Simulation summary

rVV10 gives NaBO2 in R-3c a unit cell volume (hexagonal axes, 72 atoms) of 784.1 Å³.

MACE-MPA-0 (machine-learned potential) gives Al2 Co3 Fe3 V4 in I4/mmm a unit cell volume (24 atoms) of 283.1 Å³ and a volume per atom of 11.80 Å³.

GGA-PBE gives Cd1 Hg1 Se2 in I-42d a unit cell volume of 483.2 Å³ and a number of formula units Z of 4.

HSE gives La2 Mn1 N1 Zn1 in P4/mmm a unit cell volume of 108.5 Å³, a number of formula units Z of 1 and a volume per atom of 21.69 Å³.

HSE predicts that Al5 Co1 Ti2 in C2/m has a unit cell volume of 239.0 Å³ and a number of formula units Z of 2.

GGA-PBE gives Cd3 Hg1 Se6 Zn2 in P3m1 a unit cell volume of 332.5 Å³ and a number of formula units Z of 1.

r²SCAN gives In1 O12 Te6 Ti15 Tl2 in P4/mmm a unit cell volume (36 atoms) of 620.3 Å³.

PET-MAD-S 1.6 (machine-learned potential) gives At6 Cs2 Po1 in Fm-3m a unit cell volume of 1898 Å³, a number of formula units Z of 4 and a volume per atom of 52.72 Å³.

r2SCAN+rVV10 gives AgCdAlTe3 in I-42d a unit cell volume of 1521 Å³ and a number of atoms in the cell of 48.

GGA-PBEsol gives Th3B2C3 in P2/m a unit cell volume (8 atoms) of 123.4 Å³.

LDA gives Si2 Ta2 V1 in P4/mbm a unit cell volume of 143.4 Å³ and a number of atoms in the cell of 10.

PET-OMat-S (machine-learned potential) gives Al1 Rh1 Sr2 in R3m a unit cell volume (hexagonal axes, Z = 3) of 402.7 Å³ and a volume per atom of 33.56 Å³.

GGA-PBE predicts that TaVS5 in Pm has a unit cell volume (7 atoms) of 156.3 Å³ and a volume per atom of 22.33 Å³.

GFN1-xTB (tight binding) gives CuPt-ordered AlGaAs<sub>2</sub> a unit cell volume (hexagonal axes) of 273.7 Å³ and a number of formula units Z of 3.

CHGNet 0.3.0 (machine-learned potential) predicts that Ca1 Ga1 in Cmcm (remark: doubtful: it relaxed to a cell whose proportions differ from the given one's by over 8%) has a unit cell volume of 209.9 Å³ and a number of atoms in the cell of 8.

LDA gives zirconium disulfide in P6<sub>3</sub>mc a unit cell volume (6 atoms) of 127.7 Å³.

r2SCAN+U+rVV10 predicts that FeSb2O4 in P42/mbc has a unit cell volume (Z = 4) of 437.9 Å³ and a volume per atom of 15.64 Å³.

r2SCAN+D3(BJ) predicts that NbMo2S3Se3 in P3m1 has a unit cell volume of 175.6 Å³ and a number of formula units Z of 1.

GGA-PBEsol gives PtPb2 in Fm-3m a unit cell volume (12 atoms) of 301.8 Å³.

r²SCAN predicts that Al3 Cu1 Ni2 in P-3m1 has a unit cell volume (Z = 1) of 72.42 Å³.

r²SCAN predicts that Ac3SiBi2 in C2/m has a unit cell volume of 901.9 Å³ and a number of formula units Z of 4.

r²SCAN gives Ag1 Au1 Fe1 Pd1 in P4mm a unit cell volume of 62.24 Å³ and a number of atoms in the cell of 4.

LDA gives Hf1 S1 Se1 in P-3m1 a unit cell volume of 132.2 Å³ and a number of formula units Z of 2.

GFN1-xTB (tight binding) gives Al8P7As in Cm a unit cell volume of 686.3 Å³ and a number of formula units Z of 2.

r2SCAN+rVV10 gives RhBi2 in C2/m a unit cell volume (Z = 4) of 299.6 Å³ and a volume per atom of 24.97 Å³.

rigid-ion Morse (force field) gives ordered Sr<sub>0.5</sub>Ca<sub>0.5</sub>ZrO<sub>3</sub> in Imm2 a unit cell volume of 272.6 Å³ and a number of atoms in the cell of 20.

GGA-PBE gives half-Heusler DyNiSb a unit cell volume (Z = 4) of 256.7 Å³ and a volume per atom of 21.39 Å³.

r²SCAN predicts that ZrNb3O8 in P-4m2 has a unit cell volume of 151.2 Å³ and a number of formula units Z of 1.

GGA-PBEsol gives Al1 Ga1 S1 Se1 Te1 in Cc a unit cell volume of 529.5 Å³, a number of formula units Z of 4 and a volume per atom of 26.47 Å³.

PET-OMat-S (machine-learned potential) gives Cd1 Hf4 Pt1 in C2/m a unit cell volume (Z = 2) of 247.1 Å³.

r2SCAN+U predicts that Na7Fe3O10 in C2/m has a unit cell volume of 437.6 Å³ and a number of formula units Z of 2.

r²SCAN gives Ag1 Au1 O4 Y2 in P-6m2 a unit cell volume of 131.9 Å³, a number of formula units Z of 1 and a volume per atom of 16.49 Å³.